Calculated properties

| Compound | Symmetry | System | Functional | Result |
|---|---|---|---|---|
| Cu2BiO4 | I4_1/a | - | r2SCAN | average QTAIM charge of Bi 2.00 e; average QTAIM charge of Cu 1.19 e; average QTAIM charge of O -1.09 e |
| β-chromium(III) arsenate | - | at 600 kelvin | r²SCAN+U | 3rd-order/2nd-order force ratio in percent for thermal displacements with classical statistics 21; Γ_4ph as a percentage of Γ_total for heat-carrying phonons 6; wave-like tunneling share of κL in percent 7 |
| Eu3Lu2Sb3O14 | R-3m | - | r2SCAN | site-resolved magnetic moment (Eu) 6.42 Bohr magnetons |
| Cu5Y3 | Cmcm | - | r2SCAN | per-atom electron population of the occupied Y(4d) states 2.2; EF-referenced center of mass of the occupied Y 4d partial DOS -2.18 eV; per-atom electron population of the occupied Cu(3d) states 9.7; EF-referenced center of mass of the occupied Cu 3d partial DOS -3.29 eV |